Calculated properties

spin-polarised G₀W₀@r2SCAN+U (with PBEsol+U's spin-orbit coupling added) predicts that V3MoO6 in R3, No. 146 (start: r²SCAN+U) has a G0W0(r2SCAN+U) quasiparticle gap including SOC of 1.15 eV, a splitting between majority- and minority-spin conduction band minima (r²SCAN+U+G0W0, SOC included) of 0.00 eV and a lowest unoccupied d level relative to the conduction band minimum from G₀W₀ on top of r²SCAN+U including spin-orbit coupling of 0.00 eV.